DFT results

O₇V₂W (space group P1̄, #2) by r²SCAN+U+rVV10 -> total spin moment per formula unit 2.0 μB
Fe₇Ge₆Zr₄ (space group Im3̄m, #229) by r2SCAN -> total spin moment per formula unit 0.00 μB
Al₄Be₁₆Rh₃Ru (space group Pm, #6) by r2SCAN -> total spin moment per formula unit 0.00 μB
Cd₃Pd₅ (space group Cmmm, #65) by r2SCAN -> total spin moment per formula unit 0.00 μB
Y2CuFeO5 (space group Pmn21) by r²SCAN+U -> total spin moment per formula unit 0.00 μB
ScCo2Zn (space group Cmcm) by optB88-vdW -> total spin moment per formula unit 0.00 μB
Ag₄BaTe₃ (space group Cmcm, #63) by HSEsol -> total spin moment per formula unit 0.00 μB
IrPtTe₃ (space group R3̄m, #166) by r²SCAN+rVV10 -> total spin moment per formula unit 0.00 μB